First-principles data

Pt3 Si1 Th1 (space group I4mm) by DFT (r2SCAN) → thorium 6d occupation number per atom 2.7, occupied Th 6d band center relative to the Fermi level -3.50 eV, thorium 5f occupation number per atom 0.6, occupied Th 5f band center relative to the Fermi level -2.53 eV, platinum 5d occupation number per atom 8.9, occupied Pt 5d band center relative to the Fermi level -4.07 eV
Hf1 Ni2 Sn2 (space group P4/nmm) by DFT (r2SCAN) → tin 5p occupation number per atom 3.0, occupied Sn 5p band center relative to the Fermi level -3.75 eV
Cu4 Ir2 La3 (space group C2/m) by DFT (r2SCAN) → lanthanum 5d occupation number per atom 2.2, occupied La 5d band center relative to the Fermi level -2.72 eV, lanthanum 4f occupation number per atom 0.2, occupied La 4f band center relative to the Fermi level -2.08 eV, iridium 5d occupation number per atom 8.2, occupied Ir 5d band center relative to the Fermi level -2.40 eV
Co1 Ir1 Rh1 Ti1 (space group Pmmm) by DFT (r2SCAN) → titanium 3d occupation number per atom 2.8, occupied Ti 3d band center relative to the Fermi level -2.62 eV, cobalt 3d occupation number per atom 7.7, occupied Co 3d band center relative to the Fermi level -2.29 eV, rhodium 4d occupation number per atom 8.3, occupied Rh 4d band center relative to the Fermi level -2.94 eV
As2 Li3 Lu1 (space group P-3m1) by DFT (r2SCAN) → lutetium 5d occupation number per atom 2.0, lutetium 4f occupation number per atom 14, occupied Lu 4f band center relative to the valence band maximum -5.44 eV, arsenic 4s occupation number per atom 1.6, occupied As 4s band center relative to the valence band maximum -10.77 eV, arsenic 4p occupation number per atom 4.5
AgMnTe2 (space group Ibam) by r2SCAN+rVV10 → silver 4d occupation number per atom 9.9, occupied Ag 4d band center relative to the Fermi level -4.36 eV, manganese 3d occupation number per atom 5.5, occupied Mn 3d band center relative to the Fermi level -3.26 eV, tellurium 5s occupation number per atom 1.9, occupied Te 5s band center relative to the Fermi level -11.18 eV
Ga1 Ni5 Si1 (space group P4/mmm) by DFT (r2SCAN) → nickel 3d occupation number per atom 8.9, occupied Ni 3d band center relative to the Fermi level -1.78 eV, gallium 4s occupation number per atom 1.3, occupied Ga 4s band center relative to the Fermi level -7.45 eV, gallium 4p occupation number per atom 2.6, occupied Ga 4p band center relative to the Fermi level -3.92 eV
Ca1 Eu1 O7 P2 (space group P-1) by DFT (r2SCAN) → europium 5d occupation number per atom 0.7, occupied Eu 5d band center relative to the valence band maximum -7.72 eV, europium 4f occupation number per atom 7.0, occupied Eu 4f band center relative to the valence band maximum -0.06 eV, phosphorus 3p occupation number per atom 1.0, occupied P 3p band center relative to the valence band maximum -9.45 eV
Ta14 Ti1 W1 (space group Cmmm) by DFT (r2SCAN) → titanium 3d occupation number per atom 2.8, occupied Ti 3d band center relative to the Fermi level -1.33 eV, tantalum 5d occupation number per atom 4.0, occupied Ta 5d band center relative to the Fermi level -1.76 eV, tungsten 5d occupation number per atom 5.1, occupied W 5d band center relative to the Fermi level -1.93 eV
N1 Pd1 Sr6 (space group C2/m) by r2SCAN+rVV10 → palladium 4d occupation number per atom 9.8, occupied Pd 4d band center relative to the Fermi level -2.97 eV, nitrogen 2p occupation number per atom 4.9, occupied N 2p band center relative to the Fermi level -2.17 eV
TaMnRuPt (space group Pmmm) by DFT (r2SCAN) → tantalum 5d occupation number per atom 3.9, occupied Ta 5d band center relative to the Fermi level -3.52 eV, manganese 3d occupation number per atom 5.5, occupied Mn 3d band center relative to the Fermi level -3.08 eV, ruthenium 4d occupation number per atom 7.4, occupied Ru 4d band center relative to the Fermi level -2.86 eV
Th2Ru6C5 (space group P4/mbm) by DFT (r2SCAN) → thorium 6d occupation number per atom 2.4, occupied Th 6d band center relative to the Fermi level -3.27 eV, thorium 5f occupation number per atom 0.7, occupied Th 5f band center relative to the Fermi level -1.89 eV, ruthenium 4d occupation number per atom 7.0, occupied Ru 4d band center relative to the Fermi level -2.49 eV
Al1 Ca1 Ga1 Sr1 (space group Amm2) by DFT (r2SCAN) → gallium 4s occupation number per atom 1.4, occupied Ga 4s band center relative to the Fermi level -5.97 eV, gallium 4p occupation number per atom 3.0, occupied Ga 4p band center relative to the Fermi level -1.48 eV, aluminum 3p occupation number per atom 2.8, occupied Al 3p band center relative to the Fermi level -1.52 eV
F4 Mo1 Tl1 (space group C2/c) by r2SCAN+U → fluorine 2p occupation number per atom 5.6, occupied F 2p band center relative to the valence band maximum -4.42 eV
Mg2 Mo1 Rh3 (space group P4/mmm) by DFT (r2SCAN) → molybdenum 4d occupation number per atom 5.1, occupied Mo 4d band center relative to the Fermi level -2.82 eV, rhodium 4d occupation number per atom 8.6, occupied Rh 4d band center relative to the Fermi level -2.49 eV
C8H18N2O12Se2V2 (space group P-1) by r2SCAN+U+rVV10 → carbon 2p occupation number per atom 2.7, occupied C 2p band center relative to the valence band maximum -6.19 eV, oxygen 2p occupation number per atom 4.7, occupied O 2p band center relative to the valence band maximum -3.95 eV, selenium 4p occupation number per atom 2.1, occupied Se 4p band center relative to the valence band maximum -5.95 eV
Cd2 In2 Pd3 (space group R-3m) by DFT (r2SCAN) → palladium 4d occupation number per atom 9.4, occupied Pd 4d band center relative to the Fermi level -3.17 eV, cadmium 4d occupation number per atom 10, occupied Cd 4d band center relative to the Fermi level -8.97 eV, indium 5s occupation number per atom 1.2, occupied In 5s band center relative to the Fermi level -6.02 eV
Cu1 In3 Rh4 (space group P4/mmm) by DFT (r2SCAN) → rhodium 4d occupation number per atom 8.5, occupied Rh 4d band center relative to the Fermi level -2.12 eV, copper 3d occupation number per atom 9.7, occupied Cu 3d band center relative to the Fermi level -2.09 eV, indium 5s occupation number per atom 1.0, occupied In 5s band center relative to the Fermi level -6.58 eV
Ag5 Ca2 Zn4 (space group Fmmm) by DFT (r2SCAN) → silver 4d occupation number per atom 9.9, occupied Ag 4d band center relative to the Fermi level -5.15 eV, zinc 3d occupation number per atom 10, occupied Zn 3d band center relative to the Fermi level -7.53 eV
CeRuSn (space group C2/m) by DFT (r2SCAN) → tin 5s occupation number per atom 1.3, occupied Sn 5s band center relative to the Fermi level -7.99 eV, tin 5p occupation number per atom 2.6, occupied Sn 5p band center relative to the Fermi level -2.99 eV
NaNiZr2F11 (space group C2/m) by r2SCAN+U → nickel 3d occupation number per atom 8.1, occupied Ni 3d band center relative to the valence band maximum -1.29 eV, zirconium 4d occupation number per atom 1.5, occupied Zr 4d band center relative to the valence band maximum -3.81 eV, fluorine 2p occupation number per atom 5.6, occupied F 2p band center relative to the valence band maximum -2.65 eV
Li3Nb2VO6 (space group C2/m) by r2SCAN+U → niobium 4d occupation number per atom 3.3, occupied Nb 4d band center relative to the valence band maximum -3.71 eV, vanadium 3d occupation number per atom 3.2, occupied V 3d band center relative to the valence band maximum -3.08 eV, oxygen 2p occupation number per atom 5.0, occupied O 2p band center relative to the valence band maximum -5.13 eV
As1 Ba2 Bi1 Zn1 (space group P21/m) by r2SCAN+rVV10 → barium 5p occupation number per atom 6.0, occupied Ba 5p band center relative to the valence band maximum -13.66 eV, zinc 3d occupation number per atom 10, occupied Zn 3d band center relative to the valence band maximum -7.36 eV, bismuth 6s occupation number per atom 1.9, occupied Bi 6s band center relative to the valence band maximum -10.50 eV
C13H16N2O5 (space group P-1) by r2SCAN+rVV10 → carbon 2p occupation number per atom 2.7, occupied C 2p band center relative to the valence band maximum -4.75 eV, hydrogen 1s occupation number per atom 0.7, occupied H 1s band center relative to the valence band maximum -4.98 eV, oxygen 2p occupation number per atom 4.4, occupied O 2p band center relative to the valence band maximum -3.71 eV
Al2 Pd4 Sc1 Ti1 (space group P4/mmm) by DFT (r2SCAN) → aluminum 3p occupation number per atom 2.5, occupied Al 3p band center relative to the Fermi level -3.20 eV
C12H11ClN2O8 (space group C2/c) by r2SCAN+rVV10 → carbon 2p occupation number per atom 2.6, occupied C 2p band center relative to the valence band maximum -4.82 eV, hydrogen 1s occupation number per atom 0.6, occupied H 1s band center relative to the valence band maximum -6.06 eV, oxygen 2p occupation number per atom 4.7, occupied O 2p band center relative to the valence band maximum -2.55 eV
C20H12Br5I (space group P-1) by r2SCAN+rVV10 → carbon 2p occupation number per atom 3.1, hydrogen 1s occupation number per atom 0.7, occupied H 1s band center relative to the valence band maximum -5.81 eV, iodine 5p occupation number per atom 4.9, occupied I 5p band center relative to the valence band maximum -1.37 eV, bromine 4p occupation number per atom 5.1
Sr4SiP4 (space group P-43n) by r2SCAN+rVV10 → silicon 3p occupation number per atom 2.5, phosphorus 3p occupation number per atom 4.6, occupied P 3p band center relative to the valence band maximum -1.38 eV
Ac3 Pu1 Rb4 S8 (space group R-3m) by r2SCAN+rVV10 → plutonium 5f occupation number per atom 5.3, occupied Pu 5f band center relative to the valence band maximum -0.59 eV, sulfur 3p occupation number per atom 4.8, occupied S 3p band center relative to the valence band maximum -2.31 eV
Ge2 Na2 S5 (space group Cmcm) by DFT (r2SCAN) → germanium 4s occupation number per atom 1.2, occupied Ge 4s band center relative to the valence band maximum -9.72 eV, germanium 4p occupation number per atom 2.2, sulfur 3p occupation number per atom 4.7, occupied S 3p band center relative to the valence band maximum -1.72 eV
Fe3Sn (space group I4/mmm) by DFT (r2SCAN) → iron 3d occupation number per atom 6.8, occupied Fe 3d band center relative to the Fermi level -2.78 eV, tin 5s occupation number per atom 1.4, occupied Sn 5s band center relative to the Fermi level -8.93 eV, tin 5p occupation number per atom 3.4, occupied Sn 5p band center relative to the Fermi level -4.29 eV
Rb5 Te3 (space group I4/m) by r2SCAN+rVV10 → rubidium 4p occupation number per atom 6.0, occupied Rb 4p band center relative to the valence band maximum -11.18 eV, tellurium 5s occupation number per atom 1.8, occupied Te 5s band center relative to the valence band maximum -9.18 eV, tellurium 5p occupation number per atom 5.2, occupied Te 5p band center relative to the valence band maximum -0.73 eV